HSE06+SOC run on Ca2Sb in I4/mmm finished: undoped conductivity over relaxation time (300 K) = 0.00097 ×10¹⁸ per Ω m s, undoped conductivity over relaxation time (600 K) = 0.16 ×10¹⁸ per Ω m s, undoped conductivity over relaxation time (900 K) = 1.1 ×10¹⁸ per Ω m s
r2SCAN run on Pd₅InSe in P4/mmm, tetragonal finished: mean interband ε2 from 800 to 2500 nm = 39
r2SCAN run on TiFe₄Ir in F4̄3m, cubic, [001] axis strained uniaxially by +2.4% (remark: doubtful) finished: magnetic moment = 1.69 μB/atom
r2SCAN run on HfTiMoCo (110) in F4̄3m, cubic, 4.4-Å-thick slab finished: surface energy = 2.24 J/m2
r2SCAN run on Na₂W₂O₇ in Cmc2₁, orthorhombic finished: elastic constant (C44) = 15.4 GPa, elastic constant (C55) = 68.9 GPa, elastic constant (C66) = 47.2 GPa
r2SCAN with HSE06 band edges run on RbLaW₂O₈ in C2/m, monoclinic, barium substituting for rubidium (BaRb), growth conditions giving the lowest defect formation energy (remark: further charges may be stable) finished: formation energy with Fermi level at valence band top (charge +1) = -3.49 eV, formation energy with Fermi level at valence band top (charge 0) = 0.67 eV
r2SCAN run on Sr₄Hf₃TiO₁₂ in P1̄, triclinic finished: electron mass (along a) = 0.60 m_e, electron mass (along b) = 0.65 m_e
r2SCAN run on Sc₃Pt₂In in P4/mmm, tetragonal finished: volume = 19.4 Å³/atom
r2SCAN+rVV10 with HSE06 band edges run on CaI2 on MoS2 (remark: this method failed a lab check: barrier for holes) finished: hole barrier from the lower sheet into the upper = 0.849 eV
r2SCAN run on AgRuF₆ (011̄2) in R3̄, rhombohedral, F termination above 2 F, from the bulk band edges finished: surface electron affinity = 6.83 eV
r2SCAN+rVV10 run on Na₂SbAsTe₄ in P2/m, monoclinic finished: field gradient Vzz (Sb) = 1.95 ×10²¹ V/m², field gradient's asymmetry (Sb) = 0.53, quadrupole coupling size (Sb) = 25.6 MHz, highest NQR line (Sb) = 7.32 MHz, field gradient Vzz (As) = -1.15 ×10²¹ V/m², field gradient's asymmetry (As) = 0.29
r2SCAN run on YNi₂Ga₅ in Immm, orthorhombic finished: states at the Fermi level = 0.28 per eV per atom
PBEsol run on Zr2Cu2GeSiSb2 in P-4m2 finished: volume = 17.9 Å³/atom
r2SCAN run on CsPu(PO₄)₂ in P3̄, trigonal finished: formation energy = -2.61 eV/atom
r2SCAN+SOC run on TiWN₂ in P3m1, trigonal, neutral missing nitrogen atom (VN) (next to 4 W), 32-atom simulation cell finished: density of states within about 0.4 eV of the Fermi level = 0.485 states/eV per atom
r2SCAN run on TaNb₂Pt₃ in Pmma, orthorhombic finished: mean Bader charge (Ta) = 1.30 e, mean Bader charge (Nb) = 1.11 e, mean Bader charge (Pt) = -1.17 e